At the GGA-PBEsol level, orthorhombic TiSi2C2Sn (Imm2, No. 44) (remark: another spin order may be lower) shows a net moment of 1.05 μB per formula unit. According to GGA-PBE, Mn3B4 (Immm) has a net moment of 2.1 μB per formula unit. At the r²SCAN level, hexagonal Ga2BaO4 (P63, No. 173) shows a net moment of 0.00 μB per formula unit. At the HSE level, rocksalt SrO (Fm-3m, No. 225) shows a net moment of 0.00 μB per formula unit. According to r²SCAN, orthorhombic Cu2PdNiSr4 (Pmm2, No. 25) has a net moment of 0.00 μB per formula unit. According to GGA-PBE, tetragonal Pt3Ti2 (I41/a, No. 88) has a net moment of 0.00 μB per formula unit. At the HSE03 level, monoclinic Al2Cu6CoRu3 (Cm, No. 8) (remark: another spin order may be lower) shows a net moment of 3.89 μB per formula unit. According to r²SCAN, trigonal NbTaFeBa3O9 (P3m1, No. 156) (remark: another spin order may be lower) has a net moment of 4.00 μB per formula unit.